MgIr3 in P63/mmc
functional: r2SCAN, with independent particles
extinction coefficient κ of the film at a wavelength of 193 nm: 2.02
film n at 193 nm: 1.35
film thickness required to reach an optical density of 3 at 193 nm: 55 nm